Calculated properties

PBEsol gives Co3Pd (space group P-3m1) (remark: another spin order may be lower) a total magnetization of 5.31 μB per formula unit. r2SCAN gives tetragonal CaNb3In2 (space group P4/mmm) a total magnetization of 0.00 μB per formula unit. r2SCAN predicts that tetragonal NaFeCrO4 (space group P4322) (remark: another spin order may be lower) has a total magnetization of 3.00 μB per formula unit. PBE gives rhombohedral CuScCr2Se6 (space group R3) (remark: another spin order may be lower) a total magnetization of 4.58 μB per formula unit. r2SCAN gives monoclinic Ca2Al3C4 (space group C2/m) a total magnetization of 0.00 μB per formula unit. r2SCAN+rVV10 predicts that trigonal Ni2Se3 (space group P-31c) has a total magnetization of 0.31 μB per formula unit. r2SCAN gives monoclinic La2Fe5Ni12 (space group C2/m) a total magnetization of 20.37 μB per formula unit. r2SCAN+U predicts that rhombohedral NiSc3O6 (space group R-3) has a total magnetization of 1.0 μB per formula unit. PBEsol predicts that orthorhombic MoWCo6 (space group Cmmm) (remark: another spin order may be lower) has a total magnetization of 3.27 μB per formula unit. r2SCAN gives Mn3Co4Ga5 (space group P2/m) a total magnetization of 15.0 μB per formula unit. rVV10 gives monoclinic TiMnS4 (space group C2/m) (remark: other calculations of this phase find no net moment) a total magnetization of 2.95 μB per formula unit. PBE predicts that tetragonal Hg2Ti5O12 (space group P-4) has a total magnetization of 0.00 μB per formula unit. PBEsol predicts that cubic PbRuO3 (space group Pm-3m) (remark: another spin order may be lower) has a total magnetization of 1.18 μB per formula unit. r2SCAN+rVV10 predicts that monoclinic BaTi(PO4)2 (space group C2/m) has a total magnetization of 0.00 μB per formula unit. r2SCAN+rVV10 predicts that monoclinic RbLiNpCl5 (space group C2/c) has a total magnetization of 0.00 μB per formula unit. PBEsol gives tetragonal FeNb2O3 (space group P4/mmm) a total magnetization of 0.00 μB per formula unit.